First-principles data

NiP4 [C2/m] was studied in HSE06, where its calculated electronic band gap equals 0.00 eV.

Sc3SeBr4Cl3 [P3m1] was studied in r2SCAN+rVV10, where its energy above the convex hull equals 26 meV atom⁻¹, its crystal binding energy relative to isolated atoms equals 4.43 eV per atom and its calculated density equals 3.51 g cm⁻³.